Simulation summary

* Ir<sub>2</sub>RuNi<sub>2</sub> [#71]: DFT (r2SCAN) local magnetic moment on Ni 0.55 μB, local magnetic moment on Ru -0.04 μB, local magnetic moment on Ir 0.18 μB
* C<sub>4</sub>H<sub>16</sub>Fe<sub>3</sub>N<sub>4</sub>Se<sub>4</sub> [#15]: r2SCAN+rVV10 elastic shear modulus 12.1 GPa, Young's modulus E 30.8 GPa, Poisson's ratio 0.27, volumetric mass density 3.03 g/cm³, incompressibility K 21.8 GPa, A^U 0.44
* Ni<sub>5</sub>LaB<sub>2</sub> [#71]: DFT (r2SCAN) elastic shear modulus 75.3 GPa, Young's modulus E 196 GPa, Poisson's ratio 0.30, volumetric mass density 8.08 g/cm³, incompressibility K 166 GPa, A^U 0.57
* CrLi<sub>4</sub>O<sub>5</sub> [#2]: r2SCAN+rVV10 elastic shear modulus 64 GPa, Young's modulus E 151 GPa
* IrNi<sub>11</sub> [#189], double counting: fixed, bands: r2scan, kelvin: 600: r2SCAN+DMFT at 600 K with a fixed double counting minimum of the magnetic-ion character at the VBM and at the CBM (DMFT, 0 if gapless or if the gap is set by a wide band) 0.00 %
* SnPdTi<sub>6</sub> [#200]: DFT (r2SCAN) C<sub>11</sub> 227 GPa, C<sub>12</sub> 82.9 GPa, C<sub>44</sub> 54.5 GPa
* chalcopyrite MgGeP<sub>2</sub>: ensemble Monte Carlo (on r2SCAN's valleys corrected by HSE06) v<sub>drift</sub> (electrons, F = 100 kV/cm) 0.86 10⁷ cm/s
* BeHgSe<sub>2</sub> [#33], Al replacing Be, at the allowed chemical potentials that minimize its formation energy: r2SCAN with HSE06 band edges defect formation energy ΔH<sub>D</sub>,q (q = +1, E<sub>F</sub> = E<sub>V</sub>) -1.00 eV, defect formation energy ΔH<sub>D</sub>,q (q = 0, E<sub>F</sub> = E<sub>V</sub>) 0.91 eV, defect formation energy ΔH<sub>D</sub>,q (q = -1, E<sub>F</sub> = E<sub>V</sub>) 3.36 eV
* PuPbCs<sub>2</sub>Se<sub>4</sub> [#10]: r2SCAN+rVV10 Cs 5p PDOS per atom integrated over occupied states 6.0, centroid of the occupied Cs 5p PDOS (E<sub>VBM</sub> = 0) -8.67 eV, Pb 6s PDOS per atom integrated over occupied states 1.9, centroid of the occupied Pb 6s PDOS (E<sub>VBM</sub> = 0) -6.67 eV, Pb 6p PDOS per atom integrated over occupied states 1.6, Pu 6d PDOS per atom integrated over occupied states 2.3
* RhRuBa<sub>2</sub>Si<sub>2</sub> [#115]: r2SCAN+rVV10 incompressibility K 23.5 GPa
* PtNi<sub>3</sub>Si<sub>4</sub> [#11], (012) facet, terminated by 4 Si, with Ni<sub>3</sub>Pt beneath: DFT (r2SCAN) electron work function 4.85 eV
* Ti<sub>2</sub>ZrHfSe<sub>8</sub>, free-standing 2D crystal, uniaxial strain of +1% in the sheet plane, transverse to the shortest primitive vector: N12-SX theoretical band gap 0.63 eV
* ScHfP2 [I41/amd]: DFT (r2SCAN) theoretical band gap 0.00 eV
* 2D heterostructure In2Se3-tet/HfSe<sub>3</sub>: r2SCAN+rVV10 interlayer binding energy per unit area 14.07 meV/Å², d<sub>interlayer</sub> 3.547 Å, interface dipole 0.017 eV
* Mo17O47 [P1]: r2SCAN+U average Bader charge of Mo 2.82 e, average Bader charge of O -1.02 e
* C4H14Cl2N2S2Te [P-1]: r2SCAN+rVV10 Cl 3p PDOS per atom integrated over occupied states 5.7, centroid of the occupied Cl 3p PDOS (E<sub>VBM</sub> = 0) -1.82 eV